Calculated properties

## FePt12Sn3 (P4/mmm, tetragonal)
r²SCAN results
absolute local spin moment on Fe including SOC: 3.66 μB

## Sr2FeTaO6 (Fm-3m)
r²SCAN+U results
absolute local spin moment on Fe including SOC: 4.02 μB

## Lu2MgWO6 (P1, triclinic)
r²SCAN+U results
absolute local spin moment on W including SOC: 0.87 μB

## Hf3Mn8Al (P3m1, trigonal)
r²SCAN results
absolute local spin moment on Hf including SOC: 0.19 μB

## La2CoIr (Amm2, orthorhombic)
r²SCAN results
absolute local spin moment on Co including SOC: 1.59 μB

## UPd5Al2 (I4/mmm)
r²SCAN results
absolute local spin moment on U including SOC: 2.02 μB
net μ_spin (SOC): 2.22 μB per formula unit

## FeAuAl2 (P4/mmm, tetragonal)
r²SCAN results
absolute local spin moment on Fe including SOC: 1.48 μB

## Np2CmO6 (C2, monoclinic)
r²SCAN+U results
magnitude of the Cm spin magnetic moment with spin-orbit coupling: 6.19 μB
net μ_spin (SOC): 11.58 μB per formula unit

## HfMnB4 (Cmmm, orthorhombic)
r²SCAN results
absolute local spin moment on Mn including SOC: 1.74 μB

## PuVO5 (C2/c, monoclinic)
r²SCAN+U results
absolute local spin moment on Pu including SOC: 2.53 μB
net μ_spin (SOC): 2.85 μB per formula unit

## Ni2Fe3W(PO4)6 (R3, rhombohedral)
r²SCAN+U results
absolute local spin moment on Ni including SOC: 1.76 μB
absolute local spin moment on Fe including SOC: 4.01 μB
absolute local spin moment on W including SOC: 0.42 μB

## Ta2Cr4Zn3C3 (C2/c, monoclinic)
r²SCAN results
absolute local spin moment on Cr including SOC: 1.34 μB